## orthorhombic BaPtBi3 (space group Pmn21, No. 31)
PBEsol results
density of states within about 0.2 eV of the Fermi energy: 0.458 states/eV per atom
G_Hill: 14.83 GPa
Young's modulus (Voigt–Reuss–Hill average): 40.93 GPa
VRH Poisson's ratio: 0.380
longitudinal sound velocity v_l (polycrystalline): 2.703 km/s
S-wave velocity of the polycrystalline material: 1.188 km/s

## tetragonal URu2Rh (space group P4/mmm, No. 123)
r2SCAN results
cell volume per atom: 16 Å3/atom

## orthorhombic Y3BS6 (space group Cmc21, No. 36)
r2SCAN results
V_zz at the B nucleus: -0.114 ×10²¹ V/m²
boron electric field gradient (EFG) asymmetry parameter: 0.87
B quadrupolar coupling constant C_Q (absolute value): 0.112 MHz
highest B NQR frequency: 0.062 MHz

## tetragonal Ir3Co (space group I4/mmm, No. 139), +2% uniaxial strain along [001]
r2SCAN results
net magnetic moment μ: 0.6 μB/atom

## SrAu2P4 (space group Fddd), holes
HSE06 + SOC results
maximum PF/τ at 300 K: 15 ×10¹⁰ W/(m K² s)
maximum PF/τ at 600 K: 29 ×10¹⁰ W/(m K² s)
maximum PF/τ at 900 K: 41 ×10¹⁰ W/(m K² s)

## monoclinic Na2NiRhO4 (space group P2/m, No. 10)
r²SCAN+U results
μ_Ni: 1.57 μ_B
μ_Rh: -0.40 μ_B

## In3AlN4 (space group Cm), interstitial H
r²SCAN with HSE06 band edges results
E(0/1+) - E_VBM: 1.40 eV
E_CBM - E(0/1+): 0.01 eV

## monoclinic MnZn13 (space group C2/m, No. 12)
r2SCAN results
mean atoms-in-molecules (AIM) basin volume for Mn: 14.5 Å³
mean atoms-in-molecules (AIM) basin volume for Zn: 14.7 Å³

## monoclinic CaCuScTe3 (space group P21/m, No. 11)
r²SCAN+rVV10 results
electron effective mass along the b axis: 0.30 m0
electron effective mass along a: 0.35 m0
conduction-band effective mass normal to the (001) plane: 14 m0

## orthorhombic CaMg2Se2S (space group Imm2, No. 44)
PBEsol results
remark: doubtful
electron effective mass: 0.19 m0

## P63/mmc NiAs(10-10) on P2/c InNbO4(010)
r²SCAN+rVV10 results
remark: this method failed a lab check: work of separation
separation work: 0.57 J m⁻²

## trigonal BaCa2MgSi2O8 (space group P-3, No. 147), Ba 3d core level, reference: barium, in space group 229
r2SCAN results
E_B measured from E_VBM: 777.77 eV
ΔBE: -2.73 eV
initial-state contribution to the core-level shift: -4.94 eV
core-hole screening contribution to the binding energy shift: 2.21 eV

## NaAlF4(010) (Cmcm)/MoO3(100) (Pnma) interface
r²SCAN+rVV10 results
separation work: 0.227 J m⁻²
smallest cross-interface atomic separation: 2.42 angstrom
interface dipole (ID): 0.129 eV

## orthorhombic WRhPt (space group Imm2, No. 44)
r2SCAN results
ε_2^inter(3 eV): 36
ε_2^inter(5 eV): 9.5

## orthorhombic CaFe4O6 (space group Cmcm, No. 63)
r²SCAN+U results
remark: without LO-TO splitting
top zone-centre optical mode: 677 cm-1

## monoclinic copper germanium selenide (Cu2GeSe3) (space group Cc, No. 9)
r²SCAN + SOC results
remark: The undoped crystal's own electrons and holes change the coefficient by 10 μV/K or more up to 10¹⁹ per cm³ at 300 K, up to 10²⁰ at 600 K and up to 10²⁰ at 900 K, and the second set's often at heavier doping and lower temperature too. Those values, of which some even have their sign reversed, hang on the gap, and on giving electrons and holes the same relaxation time. r2SCAN usually makes a gap too narrow. HSE06 gives these bands a gap of 0.42 eV
Seebeck coefficient S (undoped, DOS scattering, 300 K): -103 μV/K
Seebeck coefficient S (undoped, DOS scattering, 600 K): -58 μV/K
Seebeck coefficient S (undoped, DOS scattering, 900 K): -44 μV/K